formula  symmetry  method  calculated band gap with spin-orbit coupling [eV]
Ni6CoW  Fmmm, #69  DFT (r2SCAN)  0.00